With r²SCAN+rVV10, we obtain for BaLa5Sb2Te4 in P4/mmm a total spin moment of 0.00 μB per formula unit.

Calculations on CoCuRh4O8 in F-43m with PBEsol (remark: another spin order may be lower) yield a magnetic moment of 3.70 μB/formula unit.

With r²SCAN, we obtain for Fe3CoAs8 in P2/m a total magnetic moment per formula unit of 0.55 μB.

Calculations on VFeO3 in R3 with MS1 (remark: another spin order may be lower) yield a net magnetic moment of 1.0 μB per formula unit.

Calculations on ZnAsO2Br in P1 with HSE06+D3 yield a total spin moment of 0.00 μB/formula unit.

Calculations on GdTaWB6 in P6mm with PBE yield a net magnetic moment of 6.80 μB/formula unit.

Calculations on HgThF6 in P2_1/m with r²SCAN yield a net magnetic moment of 0.00 μB/formula unit.

With r²SCAN+rVV10, we obtain for KNi3Se6 in P-31m (remark: the magnetic order is undecided) a total spin moment per formula unit of 1.0 μB.

With r²SCAN+rVV10, we obtain for Zn3Sn3P4 in R3m a net moment per formula unit of 0.00 μB.

Calculations on ScCd3MnO6 in R-3c with r²SCAN (remark: another spin order may be lower) yield a total magnetic moment of 3.98 μB per formula unit.

Calculations on Hf4PdAg in P4/mmm with r²SCAN yield a total spin moment per formula unit of 0.00 μB.

With r²SCAN, we obtain for Y3As2Te in P-3m1 a net moment per formula unit of 0.00 μB.

With r²SCAN+rVV10, we obtain for IrAsSe in Pca2_1 a magnetic moment per formula unit of 0.00 μB.

Calculations on MnRhBi3 in Cmmm with r²SCAN+rVV10 yield a total magnetic moment of 0.00 μB per formula unit.

With PBEsol, we obtain for LiAcBi in P-6m2 a magnetic moment per formula unit of 0.76 μB.

Calculations on HgZn2S3 in Fdd2 with r²SCANh yield a magnetic moment of 0.00 μB/formula unit.

Calculations on Mg2GeO4 in Imma with r²SCAN+rVV10 yield a net moment per formula unit of 0.00 μB.

With r²SCAN, we obtain for Sr2BiTaO6 in I4/m a total spin moment of 0.00 μB/formula unit.

Calculations on inverse Heusler Fe2CoSi in F-43m with r²SCAN yield a net magnetic moment of 5.27 μB per formula unit.

With r²SCAN+U, we obtain for Cs2FeO3 in Cmcm a total spin moment of 0.00 μB/formula unit.

Calculations on Ba3WO6 in C2/m with PBE0 yield a magnetic moment of 0.00 μB per formula unit.

Calculations on Sc4As3Te in Cmmm with PBEsol yield a magnetic moment per formula unit of 0.00 μB.

Calculations on MnCl2 in P4/nbm with LMBJ yield a total magnetic moment per formula unit of 0.00 μB.

Calculations on MnPSe3 in R-3 with HSE06 (remark: not the ground state) yield a net moment per formula unit of 5.00 μB.

Calculations on KHf4Nb2N9 in C2/m with revTPSS yield a total spin moment per formula unit of 0.00 μB.

With r²SCAN, we obtain for BaPd5Sb4 in P4/n a net magnetic moment of 0.00 μB per formula unit.

With PBEsol+SOC, we obtain for GdY2Zn6Al6 in Fmmm (remark: another spin order may be lower) a total spin moment per formula unit of 7.01 μB.

With LDA (VWN), we obtain for FeNi5 in P-62m (remark: another spin order may be lower) a magnetic moment per formula unit of 5.67 μB.

With optB86b-vdW, we obtain for MgAl2As2Se2S2 in P-3m1 a total spin moment per formula unit of 0.00 μB.

Calculations on NbAs in Pnma with r²SCAN yield a net moment per formula unit of 0.00 μB.

Calculations on CuRu2OI6 in P2/m with r²SCAN+rVV10 (remark: the magnetic order is undecided) yield a magnetic moment per formula unit of 0.79 μB.

Calculations on Rb3Na2Ni2F12 in R3m with r²SCAN+U yield a magnetic moment of 3.00 μB/formula unit.